## alpha-CoV2O6
r²SCAN results
unit cell volume (Z = 2): 201.6 Å³

## tetragonal PbGaAlTe4 in P4/nbm, No. 125
MACE-MPA-0 (machine-learned potential) results
unit cell volume: 467.7 Å³
number of formula units Z: 2

## hexagonal CuAg4In3 in P-6m2, No. 187
HSEsol results
unit cell volume (8 atoms): 153.8 Å³

## cubic Y4AsN3 in Pm-3m, No. 221
optB86b-vdW results
unit cell volume (Z = 1): 137.5 Å³
volume per atom: 17.18 Å³

## Na3AgAu2Se3 in Pnma
r2SCANh results
unit cell volume: 936.7 Å³
number of formula units Z: 4
volume per atom: 26.02 Å³

## tetragonal Hf3RhCu2 in P4/mmm, No. 123
GGA-PBEsol results
unit cell volume (Z = 1): 99.21 Å³

## monoclinic NaLa2Ga3GeAs4O2 in P21/m, No. 11
HSE results
unit cell volume: 570.4 Å³
number of formula units Z: 2
volume per atom: 21.94 Å³

## trigonal Sc2GaN3 in P3m1, No. 156
r²SCAN results
unit cell volume (Z = 1): 80.59 Å³

## trigonal B4P2BiSb in P3m1, No. 156
GGA-PBEsol results
unit cell volume: 120.7 Å³
number of formula units Z: 1
volume per atom: 15.08 Å³

## Pb2GaNbO6 in P4/mmm
AM05 results
unit cell volume: 125.5 Å³
number of atoms in the cell: 10

## orthorhombic InAlBiAs in I212121, No. 24
r²SCAN results
unit cell volume: 480.2 Å³
number of atoms in the cell: 16

## tetragonal HfTi3C2N2 in I4/mmm, No. 139
GGA-PBEsol results
unit cell volume: 163.5 Å³
number of formula units Z: 2

## tetragonal TiNbCuAu in P4mm, No. 99
r²SCAN results
unit cell volume (Z = 1): 63.56 Å³
volume per atom: 15.89 Å³

## tetragonal MnNi2Cu in I4/mmm, No. 139
r²SCAN results
unit cell volume (Z = 2): 91.44 Å³
volume per atom: 11.43 Å³

## monoclinic FeSe4 in C2/m, No. 12
PET-OMat-S (machine-learned potential) results
unit cell volume (10 atoms): 201.4 Å³
volume per atom: 20.14 Å³

## orthorhombic Zr2N2Te in Immm, No. 71
GGA-PBEsol results
unit cell volume (Z = 2): 191.1 Å³